First-principles data

r2SCAN+U predicts that Fe2O3 [C2/c] has a G-modulus of 60 GPa and a Young's modulus of elasticity of 161 GPa. In experiments on Fe2O3 (hematite, R-3c), the Young's modulus is 275 GPa. In experiments on Fe2O3 (trigonal, R-3c), the shear modulus is 93 GPa (polycrystal, 293 K, isotropic average from single-crystal data).
HSE06 hybrid DFT gives monoclinic antimony(III) sulfate [P21/c] a calculated minimum direct energy gap of 5.66 eV, a calculated electronic band gap E_g with SOC included of 5.47 eV and a calculated SOC-corrected minimum direct gap of 5.55 eV.
r2SCAN meta-GGA gives orthorhombic GaLaOSe2 [Pca21] a size of the Ga NMR quadrupolar coupling C_Q of 31.8 MHz, a position of the highest-frequency peak in the gallium NQR spectrum of 16.5 MHz, a zz component of the O electric-field-gradient tensor in its principal axis system of 0.25 ×10²¹ V/m², an EFG asymmetry (O) of 0.18, a size of the O NMR quadrupolar coupling C_Q of 0.157 MHz and a position of the highest-frequency peak in the oxygen NQR spectrum of 0.047 MHz.
HSE06 hybrid DFT predicts that a phosphorus-for-silicon substitution next to an oxygen vacancy in zircon-type ZrSiO4 (remark: another spin is within 0.1 eV) has a μ_spin(q = -1) of 0 μ_B.